Computed values

Q: What does Meep, on r2SCAN with the gap of HSE06 give for ScFe3O6 [Ia-3, #206] (gap: HSE06, wavelength: 193, period: 100, width: 30, height: 150)?
A: The WGP extinction ratio at λ = 193 nm is 40.2 dB and the wire grid polariser transmission at 193 nm is 28 %.